First-principles data

* Lu6O3N2 (C2/m), biaxially strained by +1.5% in the (100) plane: DFT (r2SCAN) unit-cell edge length a 5.737 angstrom, b 10.13 angstrom, unit cell dimension c 5.852 angstrom, density 11.69 g/cm^3, average nearest-neighbour interatomic distance 2.314 angstrom, d_min(Lu–first shell) 2.299 angstrom
* NaIF6 (R-3): DFT (PBEsol) atomic volume 14.7 A^3/atom
* Cs2RbMo3F12 (R-3m): r2SCAN+U shifted to the HSE06 gap static index of refraction (electronic only) 1.55, high-frequency dielectric constant ε∞ 2.42, real refractive index (589 nm) 1.57, long-wavelength Δn 0.039, birefringence at 589 nm 0.041, reciprocal dispersive power 50
* InSbS (C2/m), CB electrons: HSE06 + spin-orbit coupling maximum S²σ/τ at 300 K for abs(S) ≥ 100 μV/K 3.6 ×10¹⁰ W/(m K² s), maximum S²σ/τ at 600 K for abs(S) ≥ 100 μV/K 11 ×10¹⁰ W/(m K² s), maximum S²σ/τ at 900 K for abs(S) ≥ 100 μV/K 51 ×10¹⁰ W/(m K² s)
* Ag2TiTeO6 (R3), CB electrons: r2SCAN + spin-orbit coupling maximum S²σ/τ at 300 K 4.1 ×10¹⁰ W/(m K² s), maximum S²σ/τ at 600 K 12 ×10¹⁰ W/(m K² s), maximum S²σ/τ at 900 K 21 ×10¹⁰ W/(m K² s)
* Sc6C2O3N (C2/m): DFT (r2SCAN) ε2^inter(0.5 eV) 0.79, ε2^inter(0.75 eV) 0.23, ε2^inter(1 eV) 0.10, ε2^inter(1.25 eV) 0.05, ε2^inter(1.5 eV) 0.06, ε2^inter(2 eV) 1.9
* SbAlI6 (C2/m): HSE06+D3 (remark: doubtful) hole effective mass (harmonic mean over directions) 1.839 m₀
* ordered Mg0.75Hg0.25S (Cmmm): SevenNet-l3i5 (machine-learned potential) atomic volume 19.1 A^3/atom
* MoO2F2 (Pmc21): r2SCAN and r2SCAN+rVV10 max. EO coefficient rij 16.4 pm/V, maximum n³r 81.4 pm/V, max. EO figure of merit n³r/εr (εr parallel to the field) 15.5 pm/V
* BaAgAs (P63/mmc), hole carriers: HSE06 + spin-orbit coupling maximum S²σ/τ at 300 K 3.8 ×10¹⁰ W/(m K² s), maximum S²σ/τ at 600 K 13 ×10¹⁰ W/(m K² s), maximum S²σ/τ at 900 K 23 ×10¹⁰ W/(m K² s)
* Tl4Ta2S11 (P-1), lattice parameters and atomic positions from r2SCAN+rVV10: r2SCANh calculated direct band gap 2.20 eV
* ScPdGa (P63/mmc): SevenNet-l3i5 (machine-learned potential) Debye temperature ΘD from the average sound velocity 221.9 K
* NbFe4Pt (F-43m): DFT (r2SCAN) ħω_p 2.88 eV, square root of the mean-square Fermi velocity 3.78 ×10⁵ m/s, product of electrical resistivity ρ and carrier mean free path λ 24.0 ×10⁻¹⁶ Ω m², spin polarization of the current 46 %
* silver tetrafluoroaurate (C2/c): r2SCAN+rVV10 monolayer electron affinity 5.55 eV, monolayer thickness between outermost atomic centers 2.06 angstrom, repeat distance per layer in the bulk 3.33 angstrom, closest atomic contact between neighboring layers 2.66 angstrom
* LaSi3N5 (P212121), at 600 K: DFT (r2SCAN) median mean free path of heat carriers 50 nm, median speed of heat-carrying phonons 3.4 km s⁻¹, median τph (heat carriers) 13 ps
* Hg3BrF (Imm2): r2SCAN+rVV10 electric field gradient (EFG) Vzz at bromine nuclei -10.2 ×10²¹ V/m², EFG asymmetry parameter η at the Br site 0.19, Br quadrupolar coupling constant CQ (absolute value) 76.5 MHz, highest nuclear quadrupole resonance frequency of bromine 38.5 MHz, electric field gradient (EFG) Vzz at fluorine nuclei -3.88 ×10²¹ V/m², EFG asymmetry parameter η at the F site 0.88